Calculated properties

MnGe2O6 (P42/mnm), start: r²SCAN; spin-polarised G0W0@r²SCAN; G0W0 quasiparticle energy of the lowest unoccupied d level measured from EC (r2SCAN start) 0.00 eV
Pd2TeSe6 (P-31m); r²SCAN+rVV10; K0 64 GPa
CaIr4In2Sn4 (I-42m); DFT-r2SCAN; number of electrons in occupied 5s states per Sn atom 1.4; barycentre of the filled part of the Sn 5s band referenced to the Fermi energy -7.51 eV; number of electrons in occupied 5p states per Sn atom 2.6; barycentre of the filled part of the Sn 5p band referenced to the Fermi energy -3.20 eV
Ca2ScPuO6 (P21/c); DFT-r2SCAN; hole effective density of states (Nv) at 300 K 4.3e+20 per cm³; energy separation to the next valence band of the same spin 0.00 eV; E_VBM − E_VBM(opposite spin) 1.05 eV
Sr2AgGa (Fm-3m); r²SCAN-L; electronic density of states near the Fermi level (within about 0.2 eV) 0.829 states/eV per atom; average Fermi velocity 4.347 10⁵ m/s
Sc6PtP2S3 (C2/m); DFT-r2SCAN; avg. Bader charge (Sc) 1.68 e; avg. Bader charge (Pt) -1.88 e; avg. Bader charge (P) -1.84 e; avg. Bader charge (S) -1.51 e
LaAuSb (P63/mmc); r²SCAN+rVV10; electronic density of states at the Fermi level N(EF) 0.036 per eV per atom
Pr2Mo2C3 (P21/c); DFT-r2SCAN; ρλ product along the least favorable axis 42.1 ×10⁻¹⁶ Ω m²